Calculated properties

formula & symmetry & method & result \\
\hline
Tl2InVF6 & P-1 & r²SCAN+U & sizes of spin moments (with spin-orbit coupling, V) 1.53 μB; net spin moment (with spin-orbit coupling) 2.00 μB per formula unit \\
rhombohedral CeIrH$_{6}$ & No. 166 & r2SCAN & sizes of spin moments (with spin-orbit coupling, Ce) 0.96 μB; net spin moment (with spin-orbit coupling) 0.99 μB per formula unit \\
LaPtO3 & Pbcm & r2SCAN & sizes of spin moments (with spin-orbit coupling, Pt) 0.00 μB; sizes of spin moments (with spin-orbit coupling, O) 0.00 μB \\
Fe5Pt & Cmmm & r2SCAN & sizes of spin moments (with spin-orbit coupling, Pt) 0.61 μB; net spin moment (with spin-orbit coupling) 14.83 μB per formula unit \\
Li2PaCl6 & P42/mnm & r2SCAN & sizes of spin moments (with spin-orbit coupling, Pa) 0.86 μB; net spin moment (with spin-orbit coupling) 0.94 μB per formula unit \\
triclinic CoAlW$_{2}$O$_{8}$ & No. 2 & r²SCAN+U & sizes of spin moments (with spin-orbit coupling, Co) 2.52 μB \\
monoclinic CaSbCl$_{6}$ & No. 12 & r²SCAN+rVV10 & sizes of spin moments (with spin-orbit coupling, Sb) 0.18 μB \\
trigonal BaGaTeO$_{6}$ & No. 163 & r2SCAN & sizes of spin moments (with spin-orbit coupling, O) 0.15 μB; net spin moment (with spin-orbit coupling) 1.00 μB per formula unit \\